| Crystal | Symmetry | Functional | Result |
|---|---|---|---|
| tetragonal spinel LiNbO₄Zn | - | r²SCAN | 1D u_rms(Li) at 0 K 0.090 Å; 1D u_rms(Zn) at 0 K 0.042 Å; 1D u_rms(Nb) at 0 K 0.034 Å; 1D u_rms(O) at 0 K 0.056 Å |
| monoclinic Bi₂MnNiO₆ | C2/c | r2SCAN+U | 1D u_rms(Bi) at 0 K 0.032 Å; 1D u_rms(Ni) at 0 K 0.038 Å; 1D u_rms(Mn) at 0 K 0.034 Å; 1D u_rms(O) at 0 K 0.057 Å |
| Sm3AgSiS7 | P63 | r²SCAN | 1D u_rms(Ag) at 0 K 0.042 Å; 1D u_rms(Sm) at 0 K 0.036 Å; 1D u_rms(Si) at 0 K 0.047 Å; 1D u_rms(S) at 0 K 0.051 Å |
| Ca2B2O5 | P212121 | r²SCAN | 1D u_rms(Ca) at 0 K 0.047 Å; 1D u_rms(B) at 0 K 0.054 Å; 1D u_rms(O) at 0 K 0.060 Å |
| TiFeRhGa | F-43m | r²SCAN | 1D u_rms(Ti) at 0 K 0.039 Å; 1D u_rms(Fe) at 0 K 0.038 Å; 1D u_rms(Rh) at 0 K 0.032 Å; 1D u_rms(Ga) at 0 K 0.037 Å |
| YCuSnSe3 | P21/m | r²SCAN | 1D u_rms(Y) at 0 K 0.043 Å; 1D u_rms(Cu) at 0 K 0.057 Å; 1D u_rms(Sn) at 0 K 0.048 Å; 1D u_rms(Se) at 0 K 0.045 Å |
| trigonal MgNi₂O₃ | P3̄m1 | r2SCAN+U | 1D u_rms(Mg) at 0 K 0.047 Å; 1D u_rms(Ni) at 0 K 0.037 Å; 1D u_rms(O) at 0 K 0.052 Å |
| Ca2Ag3RuO6 | C2/m | r²SCAN | 1D u_rms(Ag) at 0 K 0.047 Å; 1D u_rms(Ca) at 0 K 0.049 Å; 1D u_rms(Ru) at 0 K 0.031 Å; 1D u_rms(O) at 0 K 0.056 Å |
| layered perovskite LaNaO₄Ti | - | r²SCAN | 1D u_rms(Na) at 0 K 0.076 Å; 1D u_rms(La) at 0 K 0.033 Å; 1D u_rms(Ti) at 0 K 0.038 Å; 1D u_rms(O) at 0 K 0.063 Å |
| perovskite CrO₃Sc | - | r2SCAN+U | 1D u_rms(Sc) at 0 K 0.042 Å; 1D u_rms(Cr) at 0 K 0.035 Å; 1D u_rms(O) at 0 K 0.053 Å |
| orthorhombic BaFe₂O₄ | Cmc2₁ | r2SCAN+U | 1D u_rms(Ba) at 0 K 0.039 Å; 1D u_rms(Fe) at 0 K 0.041 Å; 1D u_rms(O) at 0 K 0.064 Å |
| orthorhombic Ba₂IrO₅ | Pnma | r²SCAN | 1D u_rms(Ba) at 0 K 0.038 Å; 1D u_rms(Ir) at 0 K 0.027 Å; 1D u_rms(O) at 0 K 0.061 Å |
| cubic Cl₆Rb₂Se | Fm3̄m | r2SCAN+rVV10 | 1D u_rms(Rb) at 0 K 0.058 Å; 1D u_rms(Se) at 0 K 0.044 Å; 1D u_rms(Cl) at 0 K 0.066 Å |
| tetragonal As₂EuNi₂ | I4/mmm | r²SCAN | 1D u_rms(Eu) at 0 K 0.035 Å; 1D u_rms(Ni) at 0 K 0.050 Å; 1D u_rms(As) at 0 K 0.042 Å |
| tetragonal CdPt₂Zn | P4/mmm | r²SCAN | 1D u_rms(Pt) at 0 K 0.031 Å; 1D u_rms(Cd) at 0 K 0.036 Å; 1D u_rms(Zn) at 0 K 0.041 Å |
| tetragonal MgO₄Ti₂ | I4₁/a | r2SCAN+U | 1D u_rms(Mg) at 0 K 0.049 Å; 1D u_rms(Ti) at 0 K 0.039 Å; 1D u_rms(O) at 0 K 0.053 Å |
| Rh2O3(II)-type Fe₂O₃ | - | r2SCAN+U | 1D u_rms(Fe) at 0 K 0.039 Å; 1D u_rms(O) at 0 K 0.053 Å |
| monoclinic CsS₂V | C2/c | r2SCAN+rVV10 | 1D u_rms(Cs) at 0 K 0.049 Å; 1D u_rms(V) at 0 K 0.046 Å; 1D u_rms(S) at 0 K 0.059 Å |
| half-Heusler PtSbY | - | r²SCAN | 1D u_rms(Y) at 0 K 0.036 Å; 1D u_rms(Pt) at 0 K 0.033 Å; 1D u_rms(Sb) at 0 K 0.034 Å |
| tetragonal CsMnP | P4/nmm | r2SCAN+rVV10 | 1D u_rms(Cs) at 0 K 0.045 Å; 1D u_rms(Mn) at 0 K 0.046 Å; 1D u_rms(P) at 0 K 0.052 Å |
| monoclinic O₇Rb₂Se₂ | C2/c | r²SCAN | 1D u_rms(Rb) at 0 K 0.055 Å; 1D u_rms(Se) at 0 K 0.045 Å; 1D u_rms(O) at 0 K 0.076 Å |
| antiperovskite CInTi₃ | - | r²SCAN | 1D u_rms(Ti) at 0 K 0.042 Å; 1D u_rms(In) at 0 K 0.035 Å; 1D u_rms(C) at 0 K 0.053 Å |
| trigonal AlCNSi | P3m1 | r²SCAN | 1D u_rms(Al) at 0 K 0.042 Å; 1D u_rms(Si) at 0 K 0.039 Å; 1D u_rms(C) at 0 K 0.047 Å; 1D u_rms(N) at 0 K 0.047 Å |
| Cu2GaAlSe4 | I-4 | r²SCAN | 1D u_rms(Cu) at 0 K 0.053 Å; 1D u_rms(Ga) at 0 K 0.044 Å; 1D u_rms(Al) at 0 K 0.052 Å; 1D u_rms(Se) at 0 K 0.042 Å |
| Sr2Zn2O2TeS | P3m1 | r²SCAN | 1D u_rms(Sr) at 0 K 0.043 Å; 1D u_rms(Zn) at 0 K 0.048 Å; 1D u_rms(O) at 0 K 0.059 Å; 1D u_rms(Te) at 0 K 0.039 Å; 1D u_rms(S) at 0 K 0.053 Å |
| rhombohedral B₆HfO₁₈Sr₇ | R3̄ | r²SCAN | 1D u_rms(Sr) at 0 K 0.043 Å; 1D u_rms(Hf) at 0 K 0.029 Å; 1D u_rms(B) at 0 K 0.054 Å; 1D u_rms(O) at 0 K 0.063 Å |
| Cu2MnInS4 | I-42m | r²SCAN | 1D u_rms(Cu) at 0 K 0.052 Å; 1D u_rms(Mn) at 0 K 0.049 Å; 1D u_rms(In) at 0 K 0.042 Å; 1D u_rms(S) at 0 K 0.052 Å |
| LuGaO3 | P63cm | r²SCAN | 1D u_rms(Lu) at 0 K 0.028 Å; 1D u_rms(Ga) at 0 K 0.035 Å; 1D u_rms(O) at 0 K 0.052 Å |
| AlMoO3 | P21/m | r2SCAN+U | 1D u_rms(Al) at 0 K 0.042 Å; 1D u_rms(Mo) at 0 K 0.032 Å; 1D u_rms(O) at 0 K 0.052 Å |
| CsDyZnSe3 | Cmcm | r2SCAN+rVV10 | 1D u_rms(Cs) at 0 K 0.049 Å; 1D u_rms(Dy) at 0 K 0.036 Å; 1D u_rms(Zn) at 0 K 0.049 Å; 1D u_rms(Se) at 0 K 0.043 Å |
| anti-Ruddlesden-Popper Ca₄OP₂ | - | r²SCAN | 1D u_rms(Ca) at 0 K 0.055 Å; 1D u_rms(P) at 0 K 0.055 Å; 1D u_rms(O) at 0 K 0.064 Å |
| orthorhombic BaLu₂S₄ | Pnma | r²SCAN | 1D u_rms(Ba) at 0 K 0.038 Å; 1D u_rms(Lu) at 0 K 0.034 Å; 1D u_rms(S) at 0 K 0.051 Å |